sodium iron arsenide (P4/nmm) was studied in r2SCAN linear response, where its magnon bandwidth from linear-response theory equals 278 meV, its linear-response Curie–Weiss temperature Θ_CW equals -681 K and its spin-wave velocity (linear response) equals 82.7 km s⁻¹.
Cs3Co2Fe3O10 (C2) was studied in r2SCAN linear response, where its magnon bandwidth from linear-response theory equals 298 meV, its linear-response Curie–Weiss temperature Θ_CW equals -2063 K and its spin-wave velocity (linear response) equals 87.6 km s⁻¹.
K3Ni2Br4Cl3 (Immm) was studied in r2SCAN linear response, where its magnon bandwidth from linear-response theory equals 176 meV, its linear-response Curie–Weiss temperature Θ_CW equals -608 K and its spin-wave velocity (linear response) equals 91.4 km s⁻¹.
Within r2SCAN linear response, BaCoS2 (Pmmn) is found to have a magnon bandwidth from linear-response theory of 105 meV.
K2Ca2CuO2(CO3)2 (Fmmm) was studied in r2SCAN linear response, where its magnon bandwidth from linear-response theory equals 509 meV, its linear-response Curie–Weiss temperature Θ_CW equals -320 K and its spin-wave velocity (linear response) equals 157.8 km s⁻¹.
Within r2SCAN linear response, CsCoFeO4 (P222_1) is found to have a magnon bandwidth from linear-response theory of 310 meV, a linear-response Curie–Weiss temperature Θ_CW of -2004 K and a spin-wave velocity (linear response) of 91.6 km s⁻¹.
Cr3VS4 (P-1) was studied in r2SCAN linear response, where its magnon bandwidth from linear-response theory equals 174 meV, its linear-response Curie–Weiss temperature Θ_CW equals -220 K and its spin-wave velocity (linear response) equals 31.8 km s⁻¹.
potassium dithioferrate (I-42d) was studied in r2SCAN linear response, where its magnon bandwidth from linear-response theory equals 192 meV, its linear-response Curie–Weiss temperature Θ_CW equals -1474 K, its spin-wave velocity (linear response) equals 69.6 km s⁻¹ and its mean-field T_N from linear-response exchange constants equals 1560 K.
Within r2SCAN linear response, MoSiTe3 (R-3) is found to have a magnon bandwidth from linear-response theory of 85 meV, a linear-response Curie–Weiss temperature Θ_CW of -435 K and a spin-wave velocity (linear response) of 33.4 km s⁻¹.
Within r2SCAN linear response, RbCoO2 (I-42d) is found to have a magnon bandwidth from linear-response theory of 194 meV.